compound  space group  system  theory  remark  surface energy [J/m²]
Nb4TiC4 (0 0 1) surface  #87  8.9 Å slab  HSE12s  doubtful: it includes the strain energy of another functional's geometry  1.95